Calculations on NaAgO2 in C2/m with MS-PBEl yield a conventional cell volume of 109.4 Å³ and a number of atoms in the cell of 8.